Calculated properties

Er2NiGa3 (Cm) | r²SCAN (remark: 4f moments left out) | total spin moment per formula unit 0.00 μB